tetragonal AlGaP2 (P-4m2) by MS2 -> cell volume 164.9 Å³, number of atoms in the cell 8, volume per atom 20.62 Å³
hexagonal InMg7 (P-6m2) by DFT (r2SCAN) -> volume of the conventional unit cell 178.7 Å³, number of formula units Z 1
CdHgTe2 (P3m1) by Stillinger-Weber (force field) -> conventional cell volume 135.4 Å³, number of formula units Z 1
Mg2HgSb2 (P3m1) by r²SCAN+rVV10 -> unit-cell volume (5 atoms) 129.9 Å³, volume per atom 25.98 Å³
orthorhombic Sn8AuPd (C222) by MACE-MPA-0 (machine-learned potential) -> conventional cell volume (20 atoms) 507.9 Å³
orthorhombic GaAgTeS (I2_12_12_1) by r²SCAN+rVV10 -> unit cell volume (Z = 4) 403.8 Å³, volume per atom 25.24 Å³
cubic Hg3Te2Cl2 (I2_13) by r²SCAN+rVV10 -> conventional cell volume 807.2 Å³, number of atoms in the cell 28
orthorhombic AlGaNSb (Pmm2) by DFT (PBE) -> volume of the conventional unit cell (4 atoms) 76.49 Å³
Sn3Sb6Te11Se (Cm) by rev-vdW-DF2 -> unit-cell volume (42 atoms) 1356 Å³
VAu (P4/nmm) by hybrid DFT (HSE06) -> volume of the unit cell 61.88 Å³, number of formula units Z 2
filled skutterudite Fe4YP12 by DFT (r2SCAN) -> unit cell volume (Z = 2) 466.8 Å³, volume per atom 13.73 Å³
trigonal Bi2RhMg (P-3m1) by DFT (r2SCAN) -> cell volume V 95.84 Å³, number of atoms in the cell 4
orthorhombic W2ZrHfSi4 (Pmmm) by DFT (PBEsol) -> volume of the unit cell 124.7 Å³, number of formula units Z 1, volume per atom 15.59 Å³
monoclinic NbCrCa2O6 (P2_1/c) by r²SCAN+U -> unit cell volume 230.4 Å³, number of formula units Z 2
marcasite-type MnSb2 (Pnnm) by DFT (r2SCAN) -> unit cell volume (6 atoms) 144.7 Å³
tetragonal Co2LaGe2 (I4/mmm) by DFT (PBE) -> cell volume 173.5 Å³, number of formula units Z 2
cubic GaSb (Pa-3) by DFT (r2SCAN) -> volume of the conventional unit cell 424.2 Å³, number of formula units Z 8, volume per atom 26.51 Å³
hexagonal RuHfSi (P-62m) by DFT (r2SCAN) -> unit cell volume (9 atoms) 139.5 Å³
LiScHf2N4 (I-4m2) by DFT (r2SCAN) -> unit cell volume (16 atoms) 178.9 Å³, volume per atom 11.18 Å³
Sc2O2ClBr (P4mm) by hybrid DFT (HSE06) -> unit cell volume 111.9 Å³, number of atoms in the cell 6
tetragonal PbLi2GeS4 (I-42m) by DFT (PBEsol) -> unit cell volume (Z = 2) 324.1 Å³
trigonal CrTaN2 (P3m1) by DFT (PBEsol) -> unit-cell volume 45.65 Å³, number of formula units Z 1
cubic CdNiSm4 (F-43m) by DFT (r2SCAN) -> unit cell volume 2577 Å³, number of atoms in the cell 96
La3In2Ga (P-3m1) by r²SCAN+rVV10 -> cell volume (6 atoms) 174.7 Å³, volume per atom 29.12 Å³
zinc-blende CdS (F-43m) by DFT (r2SCAN) -> volume of the unit cell 203.7 Å³, number of formula units Z 4
rhombohedral ScInN2 (R3m) by DFT (PBEsol) -> unit cell volume (hexagonal axes) 177.0 Å³, number of atoms in the cell 12
stannite HgCu2SiTe4 by PBEsol+U -> conventional cell volume (Z = 2) 438.4 Å³
orthorhombic TaTlRbSBr5 (Imm2) by DFT (r2SCAN) -> unit cell volume 572.3 Å³, number of atoms in the cell 18, volume per atom 31.79 Å³
BaSr2Au3Zn6Ga3 (Fmm2) by DFT (PBEsol) -> unit cell volume 1241 Å³, number of atoms in the cell 60
cubic GaNi2Mg (Fm-3m) by DFT (r2SCAN) -> conventional cell volume (Z = 4) 200.2 Å³
triclinic Ga2Mg3BaGe2O10Cl2 (P-1) by hybrid DFT (HSE06) -> volume of the unit cell (Z = 1) 281.0 Å³, volume per atom 14.05 Å³
GaGe2SbTe6 (P312) by r²SCAN+rVV10 -> conventional cell volume (Z = 1) 313.6 Å³